First-principles data

InAlS2 (C2/m) by r2SCAN+rVV10 -> conventional cell volume (16 atoms) 397.1 Å³, volume per atom 24.82 Å³
TiPd3 (I4/mmm, #139) by r2SCAN+rVV10 -> volume of the unit cell 117.4 Å³, number of atoms in the cell 8
Ba2Ni5Ge4 (C2/m) by GGA-PBEsol -> unit cell volume 408.2 Å³, number of formula units Z 2
Pb2BiTaO6 (P4/mmm) by MACE-MPA-0 (machine-learned potential) -> volume of the conventional unit cell (Z = 1) 156.3 Å³
MgZnBe2Te4 (P2/m, #10) by r²SCAN -> volume of the conventional unit cell 406.6 Å³, number of formula units Z 2
lead(II) oxide (I4/m, #87) by PET-OMAD-S (machine-learned potential) -> cell volume (Z = 8) 358.9 Å³
CsNaSr2Cl6 (Pmn21) by r2SCAN+rVV10 -> cell volume V (20 atoms) 621.6 Å³, volume per atom 31.08 Å³
YAlHf2O7 (Cmcm) by r²SCAN -> volume of the conventional unit cell (Z = 4) 491.5 Å³
alpha-Zr (P63/mmc) by GGA-PBE -> conventional cell volume (2 atoms) 46.82 Å³
Ag5Al (C2/m) by r²SCAN -> unit cell volume 202.7 Å³, number of atoms in the cell 12, volume per atom 16.89 Å³
SrCrRhO4 (Pnma, #62) by r²SCAN -> unit cell volume 313.9 Å³, number of formula units Z 4
urea phase IV (CH4N2O) by r2SCAN+D3(BJ) -> volume of the conventional unit cell (Z = 2) 128.9 Å³, volume per atom 8.056 Å³